Calculated properties

* Ga$_{2}$FeTa$_{3}$Zr$_{3}$ in P$\bar{6}$2m: r2SCAN meta-GGA bulk elastic modulus 152 GPa